Within r²SCAN+rVV10, the 121Sb Mössbauer spectrum of Ba3Ga2Sb4 (C2/c) is found to have an average isomer shift relative to InSb of 0.63 mm/s.

The Mössbauer hyperfine parameters of 121Sb in Sb₂OF₈ (P2/c, No. 13) was studied in r²SCAN+rVV10, where its average isomer shift relative to InSb equals 9.09 mm/s.